First-principles data

Task: estimate the PET-OMat-S (machine-learned potential) result for MgSn3N (Pm-3m).
Answer: cell volume (Z = 1) 112.3 Å³ and volume per atom 22.45 Å³

Q: What does r2SCAN meta-GGA give for Pd7AgSb2 (I4/mmm)?
A: The conventional cell volume is 354.0 Å³ and the number of formula units Z is 2.

Task: estimate the r2SCAN meta-GGA result for LaIn (Cmcm).
Answer: volume of the conventional unit cell (Z = 4) 266.6 Å³

Task: estimate the BEEF-vdW result for Al6PSb5 (Pmmm).
Answer: unit cell volume (Z = 1) 257.5 Å³